DFT results

Au6Ba2GaIn (C2/m, No. 12) / r²SCAN / mean Bader charge (Ba) 1.42 e / mean Bader charge (Au) -0.67 e / mean Bader charge (In) 0.57 e / mean Bader charge (Ga) 0.63 e
AgCu3 (P63/mmc, No. 194) / r²SCAN / unscreened plasma energy of free electrons 8.51 eV / least unscreened plasma energy over polarisations 8.22 eV / plasmonic quality −ε1/ε2 at 633 nm 0.97 / sunlight absorbed by an opaque piece 21 % / daylight through a 10 nm film 34 % / width of hyperbolic range 0.00 eV
AuF6Rb (R-3m, No. 166) / r²SCAN / energy above hull 6 meV/atom / cohesive energy 2.88 eV/atom / density 5.00 g/cm³ / formation energy with spin-orbit coupling -1.735 eV/atom
GeP2Se6 (R3, No. 146) / r²SCAN+rVV10 / vibrational free energy (50 K) 34 meV/atom / vibrational free energy (100 K) 29 meV/atom / vibrational free energy (200 K) 8 meV/atom / vibrational free energy (298 K) -24 meV/atom / vibrational free energy (600 K) -162 meV/atom / vibrational free energy (1000 K) -404 meV/atom